Calculated properties

| crystal | symmetry | case | functional | calculated bandgap [eV] |
|---|---|---|---|---|
| TlYBr<sub>4</sub> | C2/m | - | HSE06 | 3.55 |
| LaFeSi<sub>3</sub> | I4mm | - | GGA-PBEsol | 0.00 |
| ThAl<sub>4</sub>C<sub>4</sub> | I4/m | - | r²SCAN | 0.18 |
| Cd<sub>2</sub>ZnO<sub>3</sub> | Imm2 | - | HSE06 | 1.26 |
| MnBO3 | C2/c | - | HSE06 | 2.70 |
| BaYPd<sub>2</sub>In<sub>4</sub> | Amm2 | - | r²SCAN | 0.00 |
| SnGe4Si | Imm2 | at 1.5 GPa | HSE12s | 0.67 |
| C<sub>7</sub>H<sub>5</sub>CuN<sub>3</sub>O<sub>2</sub> | Pnma | - | HSE06 | 3.37 |
| Ti6CoPt | I4/mmm | +2% biaxial strain in the (001) plane | HSE06 | 0.00 |
| Ba<sub>3</sub>Se<sub>4</sub>I<sub>2</sub> | C2/c | - | HSE06 | 2.53 |
| Cd<sub>2</sub>Si<sub>3</sub>Se<sub>6</sub>S<sub>2</sub> | P2 | - | r²SCAN | 2.48 |
| LiCuCdGeS<sub>4</sub> | I-4 | - | HSE06+D3 | 2.65 |
| NaLu2NbO6 | R3 | R3 order with 12% unlike pairs | GGA-PBEsol | 0.93 |
| C<sub>5</sub>H<sub>10</sub>N<sub>2</sub>Te<sub>2</sub> | C2/c | at 6 gigapascals | r²SCANh | 1.71 |
| Lu2SbTe | C2/m | - | HISS | 0.00 |
| La<sub>2</sub>SeF<sub>2</sub>Cl<sub>2</sub> | R-3m | [1-100] axis strained by +2.4%, remaining dimensions unchanged | HSE06+D3(BJ) | 3.70 |